| crystal | space group | functional | remark | intrinsic a-axis thermopower at room temperature [μV/K] | intrinsic a-axis thermopower at 600 K [μV/K] | intrinsic a-axis thermopower at 900 K [μV/K] | intrinsic Seebeck coefficient along the c axis at room temperature [μV/K] | intrinsic Seebeck coefficient along the c axis at 600 K [μV/K] | intrinsic Seebeck coefficient along the c axis at 900 K [μV/K] |
|---|---|---|---|---|---|---|---|---|---|
| 1T-HfTe2 | - | HSE06 + spin-orbit coupling | - | -23 | -39 | -46 | -14 | -2 | 21 |
| HoMgIn | P-62m | r²SCAN + spin-orbit coupling | The undoped crystal's own electrons and holes change the coefficient by 10 μV/K or more up to 10²⁰ per cm³ at 300 K, up to 10²¹ at 600 K and up to 10²¹ at 900 K, and the second set's often at heavier doping and lower temperature too. Those values, of which some even have their sign reversed, hang on the overlap, and on giving electrons and holes the same relaxation time. r2SCAN can close a real gap. In the DFT code and without spin-orbit coupling, HSE06 gives these bands no gap | -6 | -15 | -20 | -21 | -36 | -35 |